According to r²SCAN+rVV10, rhombohedral In4CdP4S in R3m has a shear modulus of elasticity of 29.9 GPa, a Young's modulus (Y) of 78.4 GPa, a Poisson's ratio of 0.31, a mass per unit volume of 4.75 g cm⁻³, a bulk modulus (K) of 68.8 GPa and a universal anisotropic index of 0.81. At the G₀W₀@r²SCAN (with r²SCAN's spin-orbit coupling added) level, TeSe5 in C2 shows a calculated direct bandgap Eg,dir (G0W0 with SOC) of 1.38 eV and a calculated Eg,dir − Eg (G0W0+SOC) of 0.05 eV. At the r²SCAN+rVV10 level, an isolated sheet of rhombohedral NbZr3S8 in R-3m (1 layer) shows a cleavage energy Ecl of 0.3 J/m². At the MACE-MPA-0 (machine-learned potential) level, orthorhombic MgGeZn2S4 in Pmm2 shows a ΔEf of -0.7 eV per atom. At the r²SCAN shifted to the HSE06 gap level, trigonal Ru2MgSrO8 in P-3m1 shows a real part of the refractive index at 589 nm with the electric field perpendicular to c of 2.22 and a refractive index for 589 nm light polarised parallel to the c-axis of 2.10. At the DFT-r2SCAN level, orthorhombic strontium aluminate in Pnma shows an electron band mass of 0.68 mₑ. At the r²SCAN+U level, Sr2GdMoO6 in P21/c shows a bulk/shear modulus ratio of 2.15, a longitudinal sound velocity vL of 6.11 km s⁻¹, a transverse speed of sound of 3.27 km s⁻¹, a mean sound velocity vm of 3.66 km s⁻¹, a Debye temperature TD of 450 K and a minimum lattice thermal conductivity of 1.2 W/m-K. According to r²SCAN+rVV10, monoclinic YPmNa2Te4 in P2/m has a mean Bader effective charge QB of Na of 0.86 e, a mean Bader effective charge QB of Pm of 1.77 e, a mean Bader effective charge QB of Y of 1.88 e and a mean Bader effective charge QB of Te of -1.34 e. At the DFT-HSE06 level, In on Si's site in amorphous HfSiO4 (mean over sites) (remark: this method missed its lab check; a learned potential made the glass) shows an unrelaxed charge transition level from E_VBM, 0 → -1 in the 0 geometry of 3.16 eV, a vertical CTL (0 → -1) depth from the CBM of 2.80 eV, an unrelaxed charge transition level from E_VBM, -2 → -1 in the -2 geometry of 2.77 eV, a vertical CTL (-2 → -1) depth from the CBM of 3.17 eV, an unrelaxed charge transition level from E_VBM, -3 → -2 in the -3 geometry of 2.70 eV and a vertical CTL (-3 → -2) depth from the CBM of 3.24 eV. According to r²SCAN+rVV10, monoclinic ordered MoTe0.5Se1.5 in Pm has a density of states at the Fermi energy of 0.12 per eV per atom. At the DFT-r2SCAN level, monoclinic Ti3ZrHf2N6 in C2/m shows a lowest Γ-point phonon frequency excluding acoustic modes (imaginary reported as negative) of 78.32 cm⁻¹. According to DFT-r2SCAN, tetragonal Al2Ni3 in I4/mmm has an incompressibility of 184 GPa. According to DFT-HSE06, orthorhombic CuPt2Ge in Cmmm has a calculated band-gap energy of 0.0 eV. At the DFT-r2SCAN level, orthorhombic Pd5Mn3 in Cmmm shows a net spin moment of 0.5 μB per atom. According to DFT-r2SCAN, BaPd(SeO3)2 in C2/c has an ω_max of 845 cm⁻¹, a phonon band center of 332 cm⁻¹, a θD (from mean phonon frequency) of 636 K, a largest phonon band gap of 96 cm⁻¹, a vibrational zero-point energy of 61.7 meV/atom and a gravimetric heat capacity at constant volume (298 K) of 0.389 kJ/(kg K). At the HSE06 with spin–orbit coupling level, electrons in the conduction band of trigonal AgAsSeO6 in P312 shows a maximum S²σ/τ at 300 K of 2.6 ×10¹⁰ W/(m K² s), a maximum S²σ/τ at 600 K of 7.2 ×10¹⁰ W/(m K² s) and a maximum S²σ/τ at 900 K of 13 ×10¹⁰ W/(m K² s).